[r²SCAN] TbFe4P12 (space group Im-3): terbium electric field gradient (V_zz) = 0.00 ×10²¹ V/m², iron electric field gradient (V_zz) = 3.67 ×10²¹ V/m², asymmetry parameter of the electric field gradient at Fe = 0.00, phosphorus electric field gradient (V_zz) = -5.46 ×10²¹ V/m², asymmetry parameter of the electric field gradient at P = 0.67
[r²SCAN] Sc₄CSe₃ (space group #139): carbon electric field gradient (V_zz) = -2.76 ×10²¹ V/m², asymmetry parameter of the electric field gradient at C = 0.00
[r²SCAN] Rb₃InO₃ (space group #12): indium electric field gradient (V_zz) = 15.3 ×10²¹ V/m², asymmetry parameter of the electric field gradient at In = 0.17, magnitude of the In quadrupole coupling constant = 285 MHz, highest ν_NQR(In) = 47.4 MHz
[r²SCAN] Pt7In (space group Fm-3m): indium electric field gradient (V_zz) = 0.00 ×10²¹ V/m²
[r2SCAN+rVV10] Cs₂RuO₃ (space group #190): ruthenium electric field gradient (V_zz) = -8.72 ×10²¹ V/m², asymmetry parameter of the electric field gradient at Ru = 0.00, magnitude of the Ru quadrupole coupling constant = 96.9 MHz, highest ν_NQR(Ru) = 29.1 MHz, oxygen electric field gradient (V_zz) = 3.79 ×10²¹ V/m², asymmetry parameter of the electric field gradient at O = 0.32
[r2SCAN+rVV10] AgBiMgCl₆ (space group #163): silver electric field gradient (V_zz) = -0.037 ×10²¹ V/m², asymmetry parameter of the electric field gradient at Ag = 0.00, bismuth electric field gradient (V_zz) = 5.55 ×10²¹ V/m², asymmetry parameter of the electric field gradient at Bi = 0.00, magnitude of the Bi quadrupole coupling constant = 56.7 MHz, highest ν_NQR(Bi) = 9.44 MHz
[r²SCAN] ReFeP (space group #62): phosphorus electric field gradient (V_zz) = 3.70 ×10²¹ V/m², asymmetry parameter of the electric field gradient at P = 0.15
[r²SCAN] CaPd₆Cu₆ (space group #71): calcium electric field gradient (V_zz) = 0.76 ×10²¹ V/m², asymmetry parameter of the electric field gradient at Ca = 0.21, magnitude of the Ca quadrupole coupling constant = 0.753 MHz, highest ν_NQR(Ca) = 0.161 MHz
[r²SCAN] CrZr₂Se₄ (space group #12): chromium electric field gradient (V_zz) = -0.80 ×10²¹ V/m², asymmetry parameter of the electric field gradient at Cr = 0.87, magnitude of the Cr quadrupole coupling constant = 2.90 MHz, highest ν_NQR(Cr) = 1.62 MHz, zirconium electric field gradient (V_zz) = -3.75 ×10²¹ V/m², asymmetry parameter of the electric field gradient at Zr = 0.09
[r2SCAN+rVV10] Sr₈Bi₅Te (space group #82): tellurium electric field gradient (V_zz) = 5.33 ×10²¹ V/m², asymmetry parameter of the electric field gradient at Te = 0.00
[r²SCAN] CsCN3O6 (space group P21/c): cesium electric field gradient (V_zz) = 3.04 ×10²¹ V/m², asymmetry parameter of the electric field gradient at Cs = 0.42, magnitude of the Cs quadrupole coupling constant = 0.252 MHz, highest ν_NQR(Cs) = 0.053 MHz, carbon electric field gradient (V_zz) = -5.91 ×10²¹ V/m², asymmetry parameter of the electric field gradient at C = 0.07
[r²SCAN] Ca₂Ni₃CuGa₄ (space group #115): calcium electric field gradient (V_zz) = 0.61 ×10²¹ V/m², asymmetry parameter of the electric field gradient at Ca = 0.48, magnitude of the Ca quadrupole coupling constant = 0.606 MHz, highest ν_NQR(Ca) = 0.127 MHz, copper electric field gradient (V_zz) = 4.60 ×10²¹ V/m², asymmetry parameter of the electric field gradient at Cu = 0.00